First-principles data

With vdW-DF-cx, we obtain for a neutral C interstitial defect (C$_\text{i}$) in monoclinic W$_5$Mo$_7$ in P2/m, #10 (supercell of 24 atoms, under tungsten-rich conditions) (remark: doubtful: it includes the strain energy of another functional's geometry) an E$_f$ of 1.47 eV. With HSE06, we obtain for a neutral vacancy on the Hg sublattice (V$_\text{Hg}$) (site 2 of 3) in monoclinic ordered Cd$_{0.5}$Hg$_{0.5}$Te in Pm, #6 (24-atom cell, chemical potentials of the pure elements) (remark: doubtful: it includes the strain energy of another functional's geometry) an E$_f$ of 2.55 eV. With PBEsol, we obtain for neutral interstitial Te (Te$_\text{i}$) in triclinic Pb$_7$S$_3$Se$_3$Te in P1, #1 (28-atom cell, chemical potentials of the pure elements) an E$_f$ of 2.25 eV. Calculations on a neutral vacancy on the Bi sublattice (V$_\text{Bi}$) in cubic Ga$_8$BiAs$_7$ in F$\bar{4}$3m, #216 (Bi-rich chemical potentials) with r2SCAN yield an E$_f$ of 2.01 eV. Calculations on a neutral vacancy on the Se sublattice (V$_\text{Se}$) (site 1 of 4) in trigonal TaPt$_2$S$_2$Se$_4$ in P3m1, #156 (36-atom cell, chemical potentials of the pure elements) with LDA (remark: doubtful: it includes the strain energy of another functional's geometry) yield an E$_f$ of 1.85 eV. Calculations on a neutral Nb vacancy (10-fold site) in a sheet of Nb3Se2 (45-atom cell, Nb-rich) with LDA (remark: doubtful: it includes the strain energy of another functional's geometry) yield an E$_f$ of 2.30 eV. Calculations on a neutral vacancy on the O sublattice (V$_\text{O}$) in alpha-MoO$_3$ (O-rich growth conditions, 4c site at fractional coordinates (0.09, 0.25, 0.52)) with r2SCAN+rVV10 yield an E$_f$ of 2.82 eV. Calculations on a neutral Ag-on-Hf antisite (Ag$_\text{Hf}$) in hexagonal HfAgZn in P$\bar{6}$2m, #189 (27-atom cell, chemical potentials of the pure elements) with r2SCAN+SOC (remark: doubtful: it includes the strain energy of another functional's geometry) yield an E$_f$ of 0.78 eV. With MACE-MPA-0 (machine-learned potential), we obtain for a neutral Rb vacancy in Rb2MgCdF6 in P4/mmm (40-atom cell, from the pure elements) an E$_f$ of 4.98 eV. With AM05, we obtain for a neutral Co-on-Nb antisite (Co$_\text{Nb}$) in cubic NbCo$_2$Cu in Fm$\bar{3}$m, #225 (32-atom cell, chemical potentials of the pure elements) (remark: doubtful: it includes the strain energy of another functional's geometry) an E$_f$ of 1.76 eV. Calculations on a neutral Mn vacancy in La2MnIr3 in R-3m (24-atom cell, from the pure elements) with r2SCAN+rVV10 yield an E$_f$ of 1.82 eV. With PBEsol, we obtain for a neutral Ta-on-Ti antisite (Ta$_\text{Ti}$) (site 3 of 3) in rhombohedral Ti$_3$TaWC$_5$ in R3m, #160 (40-atom cell, chemical potentials of the pure elements) an E$_f$ of 0.71 eV. Calculations on a neutral As vacancy (site 4 of 5) in InGaAl3As5 in Cm (30-atom cell, from the pure elements) with PET-OMat-S (machine-learned potential) yield an E$_f$ of 3.13 eV. Calculations on a neutral Pt vacancy (next to 4 Fe and 8 Ni) in Fe3Pt4Ni5 in P-4m2 (48-atom cell, from the pure elements) with PBEsol yield an E$_f$ of 2.35 eV. Calculations on a neutral vacancy on the Al sublattice (V$_\text{Al}$) (site 2 of 5) in orthorhombic Pt$_3$NiCuAl$_7$ in Amm2, #38 (24-atom cell, chemical potentials of the pure elements) with r2SCAN yield an E$_f$ of 2.56 eV. With SG4, we obtain for a neutral vacancy on the As sublattice (V$_\text{As}$) in tetragonal ThAsS in P4/nmm, #129 (24-atom cell, chemical potentials of the pure elements) (remark: doubtful) an E$_f$ of 1.72 eV. Calculations on a neutral vacancy on the Pt sublattice (V$_\text{Pt}$) (8-fold site) in monoclinic Nb$_4$Pt$_5$Ge$_5$ in C2, #5 (28-atom cell, chemical potentials of the pure elements) with LDA (remark: doubtful: it includes the strain energy of another functional's geometry) yield an E$_f$ of 3.23 eV. Calculations on a neutral vacancy on the Te sublattice (V$_\text{Te}$) in rhombohedral AgBiTe$_2$ in R$\bar{3}$m, #166 (28-atom cell, chemical potentials of the pure elements) with HSE06 (remark: doubtful: it includes the strain energy of another functional's geometry) yield an E$_f$ of 1.75 eV. With PBEsol, we obtain for a neutral vacancy on the Rh sublattice (V$_\text{Rh}$) in tetragonal RhPt$_2$ in I4/mmm, #139 (supercell of 27 atoms, under platinum-rich conditions) an E$_f$ of 0.94 eV. Calculations on a neutral Zn vacancy in ZnTiN2 in I-42d (40-atom cell, from the pure elements) with MACE-MPA-0+D3(BJ) (machine-learned potential) yield an E$_f$ of 3.82 eV. With r2SCAN+U, we obtain for a neutral vacancy on the Mn sublattice (V$_\text{Mn}$) in monoclinic BaMnGaF$_7$ in C2/c, #15 (Mn-rich chemical potentials) an E$_f$ of 5.23 eV. With r2SCAN, we obtain for a neutral vacancy on the O sublattice (V$_\text{O}$) in cubic Cu$_2$O in Pn$\bar{3}$m, #224 (O-rich chemical potentials) an E$_f$ of 2.39 eV. With PET-OMat-S (machine-learned potential), we obtain for a neutral H interstitial in Zr4SnC2Sb in P-6m2 (32-atom cell, from the pure elements) an E$_f$ of 0.20 eV. With PBEsol+D3(BJ), we obtain for a neutral vacancy on the F sublattice (V$_\text{F}$) (site 1 of 3) in monoclinic MgB$_2$F$_8$ in C2/m, #12 (33-atom cell, chemical potentials of the pure elements) (remark: doubtful: it includes the strain energy of another functional's geometry) an E$_f$ of 6.59 eV.